Compound; Symmetry; System; Functional; Remark; Result
Cu2Au5Al; Pbam; -; r2SCAN meta-GGA; -; net spin moment 0.00 μB per atom
monoclinic vanadium(IV) carbonate; C2/c; -; HSE06 hybrid DFT; -; max abs(m) in V atomic spheres 0.80 Bohr magnetons
monoclinic Y₃Cu₄Ga₂; C2/m; -; r2SCAN meta-GGA; metallic, and in good metals electrons carry most of the heat; "B/G 2.34; compressional wave velocity 4.54 km s⁻¹; transverse sound velocity 2.37 km s⁻¹; mean sound velocity vm 2.65 km s⁻¹; θ_Debye 297 K; minimal lattice thermal conductivity (k_min) 0.73 W/m·K"
tetragonal W₂MnNi₉; P4/mmm; -; r2SCAN meta-GGA; -; "closest W–Ni contact distance 2.48 Å; closest Ni–Ni contact distance 2.52 Å; closest Mn–Ni contact distance 2.53 Å"
rhombohedral Ni₂AuAl₄; R-3m; at the lattice parameters of Ni₂CuAl₄; HSE06 hybrid DFT; -; computed E_gap 0.00 eV
tetragonal HfTiCo₂Ir₂Al₂; P-4m2; -; r2SCAN meta-GGA; -; "stiffness coefficient c11 351 GPa; stiffness coefficient c12 98.5 GPa; stiffness coefficient c13 156 GPa; stiffness coefficient c33 296 GPa; stiffness coefficient c44 126 GPa; stiffness coefficient c66 73.7 GPa"
NH4NiPO4·H2O; Pmn21; -; r2SCAN+U+rVV10; -; "Vzz(N) 0.91 ×10²¹ V/m²; EFG asymmetry parameter η at the N site 0.93; modulus of the nitrogen nuclear quadrupole coupling e²Qq/h 0.452 MHz; highest N NQR frequency 0.444 MHz; Vzz(Ni) -0.77 ×10²¹ V/m²; EFG asymmetry parameter η at the Ni site 0.24"
tetragonal YMoSi; P4/nmm; -; r2SCAN meta-GGA; without LO-TO splitting; top zone-centre optical mode 347 cm^-1
CsLiSnCl4; P21/m; -; r2SCAN+rVV10; -; "closest Li–Cl contact distance 2.23 Å; closest Sn–Cl contact distance 2.55 Å; closest Cs–Cl contact distance 3.43 Å"
tetragonal Cu₂MnSnTe₄; I-42m; at T = 300 K; r2SCAN+rVV10; -; "κ_lat (a axis) 6.4 W/m·K; b-direction phonon thermal conductivity kph 6.4 W/m·K; κL,c 5.5 W/m·K"
trigonal TaZrVN₃; P3; -; PET-OMat-S (machine-learned potential); -; "second-order elastic constant C44 129.4 GPa; Poisson's ratio (Voigt–Reuss–Hill average) 0.272; isotropic aggregate VP 6.815 km s⁻¹; transverse wave speed cT in a polycrystalline solid 3.813 km s⁻¹; elastic Debye temperature θD 563.9 K"
MgHg2CdS4; I-42m; -; r2SCAN+rVV10; -; "density 5.62 g cm⁻³; energy above the lowest-energy combination of other phases 42 meV per atom; cohesive energy 2.82 eV/atom"